[r2SCAN] YTiSbO6 (space group P-31c): ε_∞ = 4.29, ε_0 − ε_∞ = 16.0, refractive index = 2.07, birefringence Δn = 0.212, optical reflectivity at photon energies below E_g = 0.122, α_el = 14.1 Å³ per formula unit
[r2SCAN] orthorhombic In2Mo3O12 (remark: has imaginary modes): ε_∞ = 2.96, ε_0 − ε_∞ = 3.39, refractive index = 1.72, birefringence Δn = 0.027, optical reflectivity at photon energies below E_g = 0.070, α_el = 29.7 Å³ per formula unit
[r2SCAN+U and HSE06] CaV2O4 (space group P2_1/c, #14): ε_∞ = 4.69, ε_0 − ε_∞ = 9.40, refractive index = 2.17, birefringence Δn = 0.083, optical reflectivity at photon energies below E_g = 0.136, α_el = 9.76 Å³ per formula unit
[HSEsol] Ho-211 (BaHo2CuO5): ε_∞ = 4.27
[r2SCAN] Zn2SiO4 (space group Fd-3m): ε_∞ = 3.65, min. optical phonon freq. (Γ point) = 99 cm⁻¹, highest optical phonon frequency for q → 0 including the nonanalytic term = 940 cm⁻¹, average polar-mode frequency ⟨ω⟩ = 284 cm⁻¹
[HSE06] orthorhombic perovskite NaUO3: ε_∞ = 4.15, refractive index = 2.04, birefringence Δn = 0.014, optical reflectivity at photon energies below E_g = 0.116, α_el = 8.63 Å³ per formula unit
[r2SCAN+U and HSE06] RbCr3O8 (space group C2/m, #12): ε_∞ = 3.54, ε_0 − ε_∞ = 3.48, refractive index = 1.88, birefringence Δn = 0.237, optical reflectivity at photon energies below E_g = 0.094, α_el = 20.5 Å³ per formula unit
[r2SCAN and r2SCAN+rVV10] BaAg2SnTeS3 (space group P1, #1): ε_∞ = 6.88, ε_0 − ε_∞ = 9.17, refractive index = 2.62, birefringence Δn = 0.288, optical reflectivity at photon energies below E_g = 0.201, α_el = 33.9 Å³ per formula unit